We ran DFT (LDA) on InCo<sub>2</sub>Ta (Fm-3m, cubic) (on the lattice of TaRu2In) and found that its average DOS within approximately ±0.2 eV of the Fermi level is 0.699 states/eV per atom, its mean magnitude of the group velocity on the Fermi surface is 2.276 10⁵ m/s, its spin polarization near the Fermi level is -12.34 % and its maximum local spin moment is 0.945 μ_B.

We ran MN15-L on iridium(VI) oxide (IrO<sub>3</sub>) (P6<sub>3</sub>22, hexagonal) and found that its average DOS within approximately ±0.2 eV of the Fermi level is 0.605 states/eV per atom.

We ran BLYP on Pt<sub>8</sub>Rh (I4/mmm, tetragonal) (+1.5% uniaxial strain along [001]) and found that its average DOS within approximately ±0.2 eV of the Fermi level is 1.905 states/eV per atom.

We ran r2SCAN+D3(BJ) on a sheet of InSb2Se (two layers, parallel, Sb over In) and found that its average DOS within approximately ±0.2 eV of the Fermi level is 0.387 states/eV per atom and its interlayer binding energy E<sub>b</sub> of the two sheets is 0.477 J/m².

We ran hybrid DFT (HSE06) on In4GeS3 (I4/mmm) and found that its average DOS within approximately ±0.2 eV of the Fermi level is 0.224 states/eV per atom.

We ran hybrid DFT (HSE06) on InPd<sub>5</sub> (P4/mmm, tetragonal) (on the lattice of Au5In) and found that its average DOS within approximately ±0.2 eV of the Fermi level is 0.632 states/eV per atom.

We ran DFT-PBEsol on NbHfPb<sub>2</sub>O<sub>6</sub> (R3m, rhombohedral) and found that its average DOS within approximately ±0.2 eV of the Fermi level is 0.431 states/eV per atom.

We ran TPSS on Sc2PtAl4Sn2 (I4/mmm) and found that its average DOS within approximately ±0.2 eV of the Fermi level is 0.407 states/eV per atom.

When Pd3Al2Sn3 (R-3m) is calculated with rev-vdW-DF2, the average DOS within approximately ±0.2 eV of the Fermi level is 0.362 states/eV per atom.

When SrRu2Pb2 (I4/mmm) is calculated with MS2, the average DOS within approximately ±0.2 eV of the Fermi level is 0.575 states/eV per atom.

We ran rev-vdW-DF2+U on Pu<sub>3</sub>Si<sub>2</sub> (P4/mbm, tetragonal) and found that its average DOS within approximately ±0.2 eV of the Fermi level is 3.564 states/eV per atom, its spin polarization near the Fermi level is 76.72 % and its maximum local spin moment is 5.200 μ_B.

We ran DFT-PBEsol on CuLaAs (P6<sub>3</sub>/mmc, hexagonal) (on the lattice of LaAgAs) and found that its average DOS within approximately ±0.2 eV of the Fermi level is 0.923 states/eV per atom.

We ran r2SCAN+rVV10 on Ni5CdP (P4/mmm) (on the lattice of Ni5InP) and found that its average DOS within approximately ±0.2 eV of the Fermi level is 0.869 states/eV per atom.

We ran DFT (r2SCAN) on La<sub>2</sub>CP<sub>3</sub> (Imm2, orthorhombic) (on the lattice of La2B3C) and found that its average DOS within approximately ±0.2 eV of the Fermi level is 0.382 states/eV per atom.

When ZnSc<sub>2</sub>GdN (P4/mmm, tetragonal) is calculated with HISS, the average DOS within approximately ±0.2 eV of the Fermi level is 0.348 states/eV per atom, the spin polarization near the Fermi level is -24.19 %, the arithmetic mean of the Voigt and Reuss shear moduli is 75.79 GPa, the Young's modulus (Voigt–Reuss–Hill average) is 182.8 GPa, the C11 is 186.8 GPa and the C12 is 86.25 GPa.

We ran HSE12s on Ni<sub>3</sub>Pt<sub>2</sub>Co<sub>2</sub> (C2/m, monoclinic) and found that its average DOS within approximately ±0.2 eV of the Fermi level is 0.302 states/eV per atom, its spin polarization near the Fermi level is -33.55 % and its maximum local spin moment is 2.505 μ_B.

We ran LDA (VWN) on PtMo<sub>2</sub>W (Ama2, orthorhombic) and found that its average DOS within approximately ±0.2 eV of the Fermi level is 0.936 states/eV per atom.

When Sc2GeS (R-3m) is calculated with hybrid DFT (HSE06), the average DOS within approximately ±0.2 eV of the Fermi level is 0.164 states/eV per atom and the mean magnitude of the group velocity on the Fermi surface is 6.424 10⁵ m/s.

We ran DFT-PBEsol on TiGe (P213) and found that its average DOS within approximately ±0.2 eV of the Fermi level is 0.972 states/eV per atom.

When Cu<sub>3</sub>InO<sub>2</sub> (R-3m, rhombohedral) (at 10 GPa) is calculated with OFR2, the average DOS within approximately ±0.2 eV of the Fermi level is 0.135 states/eV per atom.

When CuAg<sub>4</sub>Ir<sub>3</sub> (P2/m, monoclinic) is calculated with DFT (LDA), the average DOS within approximately ±0.2 eV of the Fermi level is 1.056 states/eV per atom.

When a freestanding sheet of SnTiZr<sub>2</sub>Te<sub>8</sub> (P2/m, monoclinic) (1 layer) is calculated with DFT (r2SCAN), the average DOS within approximately ±0.2 eV of the Fermi level is 0.247 states/eV per atom.

We ran MS0 on Sc2NiAl (P4/mmm) (on the lattice of Sc2NiIn) and found that its average DOS within approximately ±0.2 eV of the Fermi level is 0.575 states/eV per atom.

When AuZr<sub>3</sub> (P4/mmm, tetragonal) is calculated with hybrid DFT (HSE06), the average DOS within approximately ±0.2 eV of the Fermi level is 0.531 states/eV per atom and the mean magnitude of the group velocity on the Fermi surface is 3.845 10⁵ m/s.